First-principles data

Sc4Ag3Zn (space group P4/mmm)
functional: r2SCAN
hyperbolic bandwidth: 0.00 eV
average interband dielectric loss factor ε″ over the 800–2500 nm band: 21

Mg2RhZn6 (space group P-3m1)
functional: r2SCAN
hyperbolic bandwidth: 0.00 eV
average interband dielectric loss factor ε″ over the 800–2500 nm band: 60

Ag2Ga13 (space group R-3m)
functional: r2SCAN
hyperbolic bandwidth: 0.00 eV
average interband dielectric loss factor ε″ over the 800–2500 nm band: 66

ZnIn14Ga (space group Cmmm)
functional: r2SCAN
hyperbolic bandwidth: 0.00 eV
average interband dielectric loss factor ε″ over the 800–2500 nm band: 44

BaSrPtGa (space group R3m)
functional: r²SCAN+rVV10
hyperbolic bandwidth: 0.00 eV
average interband dielectric loss factor ε″ over the 800–2500 nm band: 26

Nb2PdIn (space group Pmma)
functional: r2SCAN
hyperbolic bandwidth: 0.00 eV
average interband dielectric loss factor ε″ over the 800–2500 nm band: 48

Mg6PtAu2 (space group Immm)
functional: r2SCAN
hyperbolic bandwidth: 0.00 eV
average interband dielectric loss factor ε″ over the 800–2500 nm band: 27

Ca4Cu3Ag (space group Pmm2)
functional: r2SCAN
hyperbolic bandwidth: 0.00 eV
average interband dielectric loss factor ε″ over the 800–2500 nm band: 26

Ca2YAg (space group P4mm)
functional: r2SCAN
hyperbolic bandwidth: 0.00 eV
average interband dielectric loss factor ε″ over the 800–2500 nm band: 37

Hg2TaF6 (space group Cmmm)
functional: r²SCAN+rVV10
hyperbolic bandwidth: 2.93 eV
average interband dielectric loss factor ε″ over the 800–2500 nm band: 0.00

BaAgCd2 (space group Cmcm)
functional: r2SCAN
hyperbolic bandwidth: 0.00 eV
average interband dielectric loss factor ε″ over the 800–2500 nm band: 32

La2Cu3Ga2 (space group C2/m)
functional: r2SCAN
hyperbolic bandwidth: 0.00 eV
average interband dielectric loss factor ε″ over the 800–2500 nm band: 42

SrPdSn6 (space group Amm2)
functional: r2SCAN
hyperbolic bandwidth: 0.00 eV
average interband dielectric loss factor ε″ over the 800–2500 nm band: 62

ordered CoGa0.5Al0.5 (space group P4/mmm)
functional: r2SCAN
hyperbolic bandwidth: 0.00 eV
average interband dielectric loss factor ε″ over the 800–2500 nm band: 21

Ca4Pt3 (space group R-3m)
functional: r2SCAN
hyperbolic bandwidth: 0.00 eV
average interband dielectric loss factor ε″ over the 800–2500 nm band: 30

SrPdAl5 (space group P4/mmm)
functional: r2SCAN
hyperbolic bandwidth: 0.00 eV
average interband dielectric loss factor ε″ over the 800–2500 nm band: 26

Mg2ZrRh (space group P4mm)
functional: r2SCAN
hyperbolic bandwidth: 0.00 eV
average interband dielectric loss factor ε″ over the 800–2500 nm band: 35

LaPd4Ga8 (space group I4/mmm)
functional: r2SCAN
hyperbolic bandwidth: 0.00 eV
average interband dielectric loss factor ε″ over the 800–2500 nm band: 40

CaNi2Ga2 (space group P4/nmm)
functional: r2SCAN
hyperbolic bandwidth: 0.00 eV
average interband dielectric loss factor ε″ over the 800–2500 nm band: 43

Ta3Nb2Fe2 (space group I4/mmm)
functional: r2SCAN
hyperbolic bandwidth: 0.00 eV
average interband dielectric loss factor ε″ over the 800–2500 nm band: 67

MgGaAl (space group P-6m2)
functional: r2SCAN
hyperbolic bandwidth: 0.00 eV
average interband dielectric loss factor ε″ over the 800–2500 nm band: 59

Ni7As2Te (space group I4/mmm)
functional: r2SCAN
hyperbolic bandwidth: 0.00 eV
average interband dielectric loss factor ε″ over the 800–2500 nm band: 36

LaSc3Al4 (space group Pmma)
functional: r2SCAN
hyperbolic bandwidth: 0.00 eV
average interband dielectric loss factor ε″ over the 800–2500 nm band: 35

Ba3Ag4Au4 (space group Immm)
functional: r2SCAN
hyperbolic bandwidth: 0.00 eV
average interband dielectric loss factor ε″ over the 800–2500 nm band: 31

La2ZnSn (space group P4/mmm)
functional: r2SCAN
hyperbolic bandwidth: 0.00 eV
average interband dielectric loss factor ε″ over the 800–2500 nm band: 36

LiHfSnS4 (space group Imma)
functional: r2SCAN
hyperbolic bandwidth: 0.20 eV
average interband dielectric loss factor ε″ over the 800–2500 nm band: 0.55

Ta3NbS8 (space group R-3m)
functional: r²SCAN+rVV10
hyperbolic bandwidth: 0.44 eV
average interband dielectric loss factor ε″ over the 800–2500 nm band: 5.7

Ca2AgGa5 (space group Cmcm)
functional: r2SCAN
hyperbolic bandwidth: 0.00 eV
average interband dielectric loss factor ε″ over the 800–2500 nm band: 41

Y2Ni3PdGe4 (space group P-4m2)
functional: r2SCAN
hyperbolic bandwidth: 0.00 eV
average interband dielectric loss factor ε″ over the 800–2500 nm band: 28

Ca2Rh3CuAs4 (space group P-4m2)
functional: r2SCAN
hyperbolic bandwidth: 0.00 eV
average interband dielectric loss factor ε″ over the 800–2500 nm band: 32

Ca2Rh3GaGe4 (space group P-4m2)
functional: r2SCAN
hyperbolic bandwidth: 0.00 eV
average interband dielectric loss factor ε″ over the 800–2500 nm band: 39

Ta2Nb5W5 (space group C2/m)
functional: r2SCAN
hyperbolic bandwidth: 0.00 eV
average interband dielectric loss factor ε″ over the 800–2500 nm band: 34